DFT results

1. alpha-B$_{3}$NdO$_{6}$, point defect Si$_{\mathrm{B}}$, 8f (0.23, 0.43, 0.08): r²SCAN with HSE06 band edges (remark: 4f levels left out) trap level E$_{t}$ − E$_{v}$ (+1/-1) 4.70 eV, trap depth E$_{c}$ − E$_{t}$ (+1/-1) 2.68 eV
2. Nb2V4N3 (C2): DFT (r2SCAN) min. optical phonon freq. at Γ (imag. as negative) 164.5 cm^-1
3. Au$_{2}$PdSb$_{6}$ (#162): r²SCAN+rVV10 V$_{zz}$(Pd) -1.85 ×10²¹ V/m², η$_{Q}$(Pd) 0.00, unsigned quadrupole coupling constant (QCC) of Pd 29.6 MHz, highest Pd NQR frequency 8.87 MHz, V$_{zz}$(Sb) 4.61 ×10²¹ V/m², η$_{Q}$(Sb) 0.98
4. Bi$_{2}$Cs$_{2}$CuGa (#84): DFT (r2SCAN) elastic shear modulus 5 GPa, Young's modulus (Y) 15 GPa
5. CuSe$_{3}$SrY (#11): r²SCAN+rVV10 b-axis electron effective mass 0.29 m_e, a-axis electron effective mass 0.40 m_e
6. CaReO4Cl·2H2O (Cmcm), (001) surface, ending in O over CaReO2Cl, from the bulk band edges: DFT (r2SCAN) E$_{vac}$ − E$_{CBM}$ 3.77 eV
7. Si$_{3}$Zr$_{5}$ (#140): DFT (r2SCAN) Bader partial charge averaged over Zr sites 1.10 e, Bader partial charge averaged over Si sites -1.84 e
8. Cl$_{6}$SnTlV (#149): r²SCAN+U+rVV10 magnetic moment on the vanadium atom 1.80 μB
9. Ni$_{2}$ScSn$_{2}$Ti (#160): DFT (r2SCAN) plasma energy ħω_p 2.60 eV, rms Fermi velocity ⟨v_F²⟩^(1/2) 2.95 ×10⁵ m/s, product of resistivity and mean free path 22.6 ×10⁻¹⁶ Ω m², minimum plasma frequency 2.15 eV, maximum plasma frequency 2.79 eV, ρ × λ (best axis) 19.3 ×10⁻¹⁶ Ω m²
10. B$_{4}$CuLi$_{6}$O$_{10}$ (#1): r²SCAN+U minimum B–O interatomic distance 1.34 Å, minimum Li–O interatomic distance 1.85 Å, minimum Cu–O interatomic distance 1.89 Å
11. CoMn$_{7}$ (#229), single Co ↔ Mn site swap, charge: 0: DFT (r2SCAN) close anti-site pair energy -0.50 eV
12. Ti$_{3.667}$Nb$_{1.333}$Te$_{4}$ (#87), random mixed crystal: DFT (r2SCAN) alloy formation energy relative to the end members -6.4 meV/atom, Ω (regular solution model) -0.059 eV per shared site, D$_{calc}$ 6.51 g/cm^3, excess volume over the linear Vegard interpolation between end members -1.7 %